First-principles data

crystal	symmetry	theory	result
Cu2InBO4	I-4	SevenNet-0 (machine-learned potential)	volume of the conventional unit cell (Z = 2) 178.1 Å³
rhombohedral ZnHfO3	R-3	r2SCAN	volume of the conventional unit cell (hexagonal axes) 344.5 Å³; number of atoms in the cell 30
tetragonal AgAl2AsSe2	I-4m2	PET-OMat-S (machine-learned potential)	volume of the conventional unit cell (12 atoms) 297.2 Å³; volume per atom 24.77 Å³
tetragonal TiMnIrRu	P4_2/mmc	r²SCAN+rVV10	volume of the conventional unit cell 112.1 Å³; number of atoms in the cell 8